Simulation summary

Pd3Al (space group Pm-3m) was studied in SevenNet-l3i5 (machine-learned potential), where its cell volume V equals 60.04 Å³, its number of atoms in the cell equals 4 and its volume per atom equals 15.01 Å³.

rock-salt HfN (space group Fm-3m) was studied in DFT (PBE), where its unit cell volume (Z = 4) equals 93.24 Å³.

Within DFT (r2SCAN), Hg3Ge23 (space group Pm-3n) is found to have a unit-cell volume of 1201 Å³, a number of formula units Z of 2 and a volume per atom of 23.09 Å³.

Within DFT (PBEsol), LuScSi2O7 (space group C2) is found to have a unit-cell volume (Z = 2) of 263.7 Å³.

CaMo2O7 (space group P21) was studied in r2SCANh, where its cell volume equals 369.2 Å³ and its number of atoms in the cell equals 20.

Within DFT (r2SCAN), LiCo3CrS5 (space group R-3m) is found to have a conventional cell volume (hexagonal axes) of 1027 Å³ and a number of atoms in the cell of 60.

KLi3PbO4 (space group P-1) was studied in r2SCAN+rVV10, where its unit cell volume (Z = 2) equals 218.0 Å³.

BaCa2Au5 (space group Cmmm) was studied in DFT (r2SCAN), where its conventional cell volume equals 403.8 Å³ and its number of formula units Z equals 2.

Ba3Pd2Cd2 (space group Immm) was studied in PET-OMat-S (machine-learned potential), where its conventional cell volume (Z = 2) equals 471.0 Å³.

Within DFT (r2SCAN), La2Co15Ni2 (space group R-3m) is found to have a volume of the conventional unit cell (hexagonal axes) of 751.8 Å³ and a number of atoms in the cell of 57.

Within HISS+SOC, LaNiGe (space group P-6m2) is found to have a unit cell volume (3 atoms) of 63.48 Å³.

MoN (space group P63/mmc) was studied in MACE-MPA-0 (machine-learned potential), where its unit cell volume (8 atoms) equals 79.48 Å³.

Within DFT (PBEsol), SrAl2ZrO6 (space group R32) is found to have a cell volume V (hexagonal axes, 30 atoms) of 305.8 Å³.

Within PET-OMat-S+D3(BJ) (machine-learned potential), Sc2In2BN5 (space group Cm) is found to have a unit cell volume (20 atoms) of 243.3 Å³.

Within hybrid DFT (HSE06), sodium aurate (space group Pmna) is found to have a cell volume (8 atoms) of 108.8 Å³.

Within DFT (r2SCAN), Cd2SnPbAs2Sb2 (space group C2) is found to have a cell volume (16 atoms) of 518.4 Å³.

CoCu (space group P-6m2) was studied in EAM (force field), where its unit cell volume (Z = 1) equals 22.97 Å³ and its volume per atom equals 11.49 Å³.

YLuSc2InN5 (space group C2) was studied in DFT (r2SCAN), where its cell volume V equals 510.2 Å³, its number of atoms in the cell equals 40 and its volume per atom equals 12.76 Å³.

Within vdW-DF3-opt2, 1T-tantalum diselenide (space group P-3m1) is found to have a unit cell volume of 65.03 Å³ and a number of formula units Z of 1.

Al2NAs (space group R3m) was studied in DFT (PBE), where its unit cell volume (hexagonal axes, Z = 3) equals 195.7 Å³ and its volume per atom equals 16.31 Å³.

Within DFT (r2SCAN), Rb4GeSi2Te6 (space group P1) is found to have a unit-cell volume (13 atoms) of 515.6 Å³ and a volume per atom of 39.66 Å³.

Within DFT (r2SCAN), Y2Zn2O5 (space group Pca21) is found to have a cell volume V (Z = 8) of 954.0 Å³.

Ni3Ge4 (space group C2/m) was studied in DFT (r2SCAN), where its unit cell volume equals 196.6 Å³ and its number of atoms in the cell equals 14.

BiScO3 (space group P63/mmc) was studied in DFT (PBE), where its cell volume (Z = 2) equals 149.8 Å³.